Calculated properties

crystal & symmetry & theory & result \\
\hline
LaCo$_{2}$SiAs & I4mm & DFT-r2SCAN & conventional cell volume (10 atoms) 165.9 Å³ \\
GaNbCGe & R3m & DFT-PBE & conventional cell volume (hexagonal axes) 208.8 Å³; number of atoms in the cell 12 \\
HfIr$_{5}$Al$_{4}$ & P4/mmm & DFT-PBEsol & conventional cell volume 140.6 Å³; number of atoms in the cell 10 \\
RhPt4Ga2 & Ibam & DFT-r2SCAN & conventional cell volume 419.4 Å³; number of formula units Z 4 \\